{"compound": "CaAl2Se4", "space_group": "I422", "method": "HSEsol", "calculated minimum direct energy gap [eV]": 3.82, "ρ [g cm⁻³]": 3.98, "decomposition energy (negative if stable) [meV atom⁻¹]": 28}
{"compound": "RbNa₃SnO₃", "space_group": "P3̄", "method": "DFT-r2SCAN", "calculated minimum direct energy gap [eV]": 2.73}
{"compound": "BP₂", "space_group": "Cmc2₁", "method": "DFT-HSE06", "calculated minimum direct energy gap [eV]": 1.36}
{"compound": "ThPO₃F₃", "space_group": "Pc", "method": "DFT-HSE06", "calculated minimum direct energy gap [eV]": 7.12}
{"compound": "Hg₃Br₅Cl", "space_group": "Cmc2₁", "method": "DFT-HSE06", "calculated minimum direct energy gap [eV]": 3.39}
{"compound": "Ti₂Os₃Sb₂", "space_group": "R3m", "method": "DFT-HSE06", "calculated minimum direct energy gap [eV]": 1.42}
{"compound": "TlSbO₃", "space_group": "P6₃mc", "method": "DFT-HSE06", "calculated minimum direct energy gap [eV]": 3.63}
{"compound": "Th2GeN2Te2", "space_group": "R-3m", "method": "DFT-HSE06", "calculated minimum direct energy gap [eV]": 1.80, "calculated band gap in the presence of spin-orbit coupling [eV]": 1.40}